DFT results

formula; space group; case; method; remark; result
(010)-oriented C4HfMoZr2 surface; C2/m, #12; thickness t = 8.1 Å; HSE06 hybrid DFT; -; DOS within ~0.2 eV of EF 0.253 states/eV per atom
Mg2O7Te2; Cm, #8; Cl atom occupying an O lattice site, 4b lattice site, (x, y, z) = (0.39, 0.19, 0.68), host decomposition phases as chemical reservoirs; r²SCAN with HSE06 band edges; -; "formation energy E_f of the defect with charge +1 for a Fermi level at the top of the valence band -0.11 eV; formation energy E_f of the defect with charge 0 for a Fermi level at the top of the valence band 2.45 eV; formation energy E_f of the defect with charge -1 for a Fermi level at the top of the valence band 4.65 eV"
LaAg2Sb2; Cmcm; -; r²SCAN+rVV10; -; "principal component of the electric field gradient at the lanthanum site 2.20 ×10²¹ V/m²; La quadrupolar asymmetry parameter ηQ 0.47; magnitude of CQ(La) 11.0 MHz; highest La NQR frequency 2.29 MHz"
AgRh2CoAl4; R-3m; -; HSEsol; -; calculated band gap Eg 0.0 eV
La2MgNi3Sn4; P-4m2, #115; -; r2SCAN meta-GGA; -; "bare plasma frequency ωpl 4.08 eV; Fermi-surface rms average of vF 5.46 ×10⁵ m/s; ρ·λ 16.6 ×10⁻¹⁶ Ω m²; lowest plasma frequency ωp 3.11 eV; largest principal plasma frequency 4.49 eV; electrical resistivity times electron mean free path (ρ·λ) for transport along the best axis 13.7 ×10⁻¹⁶ Ω m²"
CCo3Li; Pm-3m, #221; -; SevenNet-l3i5 (machine-learned potential); -; lowest Γ-point phonon frequency excluding acoustic modes (imaginary reported as negative) 37.58 cm⁻¹
CdZr2; P6_3/mmc, #194; cell parameters taken from Zr2In; MACE-MPA-0 (machine-learned potential); without LO-TO splitting; highest optical phonon frequency at Γ 167 cm⁻¹
Ag3O8P2; P1, #1; -; r2SCAN meta-GGA; -; cell volume per atom 15 Å3/atom
BiLa3OP; P2_1/m, #11; -; r²SCAN+rVV10; -; "C44 29.0 GPa; C55 22.4 GPa; C66 54.7 GPa; C15 -1.4 GPa; C25 -2.7 GPa; C35 -2.4 GPa"
C3H4CuN3S; P2_1/c, #14; -; r²SCAN+rVV10; -; "vibrational free energy at 50 K 183 meV per atom; vibrational free energy at 100 K 182 meV per atom; vibrational free energy at 200 K 175 meV per atom; vibrational free energy at 298 K 165 meV per atom; vibrational free energy at 600 K 110 meV per atom; vibrational free energy at 1000 K -3 meV per atom"
GePbSi3; R3m, #160; -; PET-OMat-S (machine-learned potential); -; "isotropic shear modulus μ (Hill approximation) 32.09 GPa; isotropic Young's modulus in the Voigt–Reuss–Hill (VRH) scheme 81.06 GPa; stiffness matrix element C11 102.6 GPa; stiffness matrix element C12 34.65 GPa; stiffness matrix element C13 30.05 GPa; stiffness matrix element C33 118.7 GPa"
spinel MnO4Ti2; -; -; r2SCAN meta-GGA; -; formation energy from the elements -2.8 eV per atom
AsGa6N3P2; Pm, #6; neutral vacant N site (site 1 of 3), 24-atom supercell, referenced to the pure elements; PET-OMAD-S (machine-learned potential); -; defect formation enthalpy ΔHf 2.3 eV
BiInSb2Se6; Imm2, #44; -; WC; doubtful; DOS within ~0.2 eV of EF 0.415 states/eV per atom
Pt5S4; P2_1/c, #14; -; r2SCAN meta-GGA; -; bulk modulus 164 GPa
Ca2Ti6O11N2; Cm; -; r2SCAN meta-GGA; -; "closest Ti–O contact distance 1.74 Å; closest Ti–N contact distance 1.84 Å; closest Ca–O contact distance 2.40 Å"